DFT results

formula  space group  system  functional  remark  result
Li4La3Ge4  Immm  -  DFT-r2SCAN  -  elastic constant (C11) 123 GPa; elastic constant (C12) 39.4 GPa; elastic constant (C13) 27.0 GPa; elastic constant (C22) 90.1 GPa; elastic constant (C23) 21.2 GPa; elastic constant (C33) 130 GPa
Sc4Ni2PdAu  R-3m  -  DFT-r2SCAN  -  states at the Fermi level per eV per atom of its element (Sc 3d) 0.59; states at the Fermi level per eV per atom of its element (Ni 3d) 0.43; states at the Fermi level per eV per atom of its element (Pd 4d) 0.18; states at the Fermi level per eV per atom of its element (Au 5d) 0.090
LaNi2Al3  P6/mmm  -  DFT-HSE06  -  elastic constant C33 189.1 GPa; elastic constant C44 68.32 GPa; Poisson's ratio (Hill average) 0.257; longitudinal speed of sound in a polycrystal 5.891 km/s; transverse speed of sound in a polycrystal 3.368 km/s; elastic Debye temperature 434.8 K
Rb3VCl6  C2/c  -  r2SCAN+U+rVV10  -  volume 28 Å³/atom
monolayer ZrNI stacked on monolayer MgAl2Se4  -  -  r2SCAN+rVV10 with HSE06 band edges  -  electron barrier from the lower sheet into the upper -0.923 eV
Ba3MgGe2  Ibam  -  HSE06+SOC  -  undoped conductivity over relaxation time (300 K) 0.00020 ×10¹⁸ per Ω m s; undoped conductivity over relaxation time (600 K) 0.061 ×10¹⁸ per Ω m s; undoped conductivity over relaxation time (900 K) 0.52 ×10¹⁸ per Ω m s
BaAu2SnSe4  I222  -  r2SCAN+rVV10  -  mean electron mass 0.45 m_e
BaCu9Ge4  I4/mcm  (101) surface, ending in half a plane of Ba over Cu2Ge  DFT-r2SCAN  -  work function 3.8 eV
BaCuScTeSe2  Cmcm  -  r2SCAN+rVV10  elastically unstable  density 5.64 g/cm³
NbSeCl3  P2/c  interstitial H, in the growth that favours it most  r2SCAN+rVV10 with HSE06 band edges  -  formation energy with Fermi level at valence band top (charge +1) 0.90 eV; formation energy with Fermi level at valence band top (charge 0) 1.74 eV; formation energy with Fermi level at valence band top (charge -1) 3.06 eV
LuWN2  P-1  -  r2SCAN+rVV10  -  net moment 0.0 μB/atom
Pd6InSn  P4/mmm  -  DFT-r2SCAN  -  elastic constant (C11) 192 GPa; elastic constant (C12) 149 GPa; elastic constant (C13) 149 GPa; elastic constant (C33) 193 GPa; elastic constant (C44) 72.0 GPa; elastic constant (C66) 71.7 GPa
Li2TeO3  P-1  -  r2SCAN+rVV10  -  electrons per atom (filled shells, Te 5s) 1.2; band centre from the valence band top (filled shells, Te 5s) -7.80 eV; electrons per atom (filled shells, Te 5p) 2.0; band centre from the valence band top (filled shells, Te 5p) -3.78 eV; electrons per atom (filled shells, O 2p) 5.1; band centre from the valence band top (filled shells, O 2p) -2.06 eV
Pd2Tl3  P-3m1  -  PET-OMat-S (machine-learned potential)  without LO-TO splitting  top optical phonon 133 cm-1
HgIn8  I4/mmm  -  DFT-r2SCAN  -  plasma frequency 9.21 eV; rms Fermi velocity 14.3 ×10⁵ m/s; resistivity times mean free path 8.69 ×10⁻¹⁶ Ω m²; lowest plasma frequency 9.13 eV; highest plasma frequency 9.38 eV; resistivity times mean free path along best axis 8.37 ×10⁻¹⁶ Ω m²
Mo3Cu  Cmmm  -  mBEEF  doubtful: it includes the strain energy of another functional's geometry  energy of formation 0.2 eV/atom